First-principles data

NaSbO3/AgNbO3 on LaAl0.5Sc0.5O3(001) / a dielectric-dependent hybrid with spin–orbit coupling / valence band step from AgNbO$_{3}$ to NaSbO$_{3}$: -1.47 eV / theoretical band gap of NaSbO$_{3}$: 3.17 eV / theoretical band gap of AgNbO$_{3}$: 2.25 eV
SrIrZn2 in P63/mmc, (10-10) surface, 7.4 Å film / HSE06 hybrid DFT / work function φ: 3.36 eV
Ag(111) on top of spinel-type ZnGa$_{2}$O$_{4}$(001) / r2SCAN+rVV10 (remark: this method failed a lab check: a work of adhesion's change between two substrates) / ideal work of separation: 1.00 J/m² / W$_{ad}$ (capped at 2γ_metal): 1.00 J/m² / θ$_{c}$: 101 degrees
VB in I4$_{1}$/amd, no. 141 / r2SCAN meta-GGA / average QTAIM atomic volume of V: 8.9 Å3 / average QTAIM atomic volume of B: 9.0 Å3
C$_{26}$H$_{26}$Br$_{2}$O$_{2}$P$_{2}$ in P$\bar{1}$, no. 2 / r2SCAN+rVV10 / average QTAIM atomic volume of C: 11.7 Å3 / average QTAIM atomic volume of H: 5.9 Å3 / average QTAIM atomic volume of P: 5.2 Å3 / average QTAIM atomic volume of O: 17.9 Å3 / average QTAIM atomic volume of Br: 41.8 Å3
YCu$_{3}$Ga$_{2}$ in Cmmm, no. 65, with the lattice vectors of YCu$_{3}$Al$_{2}$ / DFT (PBEsol) / λ$_{ep}$: 0.362 / electronic mean free path ℓ at 300 K: 9.335 nm
MgYPdAu in F-43m / r2SCAN meta-GGA / K$_{0}$: 94 GPa
AuIn2SnBi in P3m1, +3% biaxial strain in the (0001) plane / SCAN+rVV10 / electronic DOS in a window of about ±0.2 eV centered on the Fermi energy: 0.415 states/eV per atom / mean in-plane normal stress in the tension-positive convention: 2.158 GPa